Calculated properties

Ir4Al2InSn3 (Pm)
functional: PBEsol
cell volume V: 180.2 Å³
number of formula units Z: 1
volume per atom: 18.02 Å³

UBi2 (Pnma)
functional: MACE-MPA-0 (machine-learned potential)
cell volume V (12 atoms): 361.0 Å³

rhombohedral La2ScAlO6 (R-3)
functional: HSE06
cell volume V (hexagonal axes, 30 atoms): 360.3 Å³
volume per atom: 12.01 Å³

trigonal Ta6Si2O9N2 (P-3m1)
functional: PBEsol
cell volume V (19 atoms): 215.1 Å³
volume per atom: 11.32 Å³

hexagonal Th7Te12 (P-6)
functional: r2SCAN+rVV10
cell volume V: 591.5 Å³
number of formula units Z: 1

tetragonal VNi6Sn (P4/mmm)
functional: HSE06
cell volume V (8 atoms): 93.18 Å³

Sr2InSi (Amm2)
functional: HSE06
cell volume V: 257.1 Å³
number of formula units Z: 2

rhombohedral NiTi(PO4)2 (R3)
functional: r2SCAN+U
cell volume V (hexagonal axes, Z = 9): 1287 Å³
volume per atom: 11.92 Å³

cubic Mn5Te8 (F-43m)
functional: r2SCAN
cell volume V (Z = 4): 1475 Å³

orthorhombic AgAu3Zn8 (Fmmm)
functional: r2SCAN
cell volume V (48 atoms): 796.3 Å³
volume per atom: 16.59 Å³

tetragonal Sr2PtCd3Al4 (P-4m2)
functional: PBEsol
cell volume V (10 atoms): 223.2 Å³

L10 NbIr
functional: HSE06
cell volume V (2 atoms): 31.25 Å³

monoclinic Te2Se (C2)
functional: rVV10
cell volume V: 193.4 Å³
number of formula units Z: 2

cubic ScTc2 (Fd-3m)
functional: r2SCAN
cell volume V (Z = 8): 403.7 Å³

hexagonal ordered Y2In0.5Al0.5 (P-6m2)
functional: TM
cell volume V (6 atoms): 161.5 Å³

rhombohedral YPt6In2 (R3m)
functional: r2SCAN
cell volume V (hexagonal axes): 519.5 Å³
number of formula units Z: 3
volume per atom: 19.24 Å³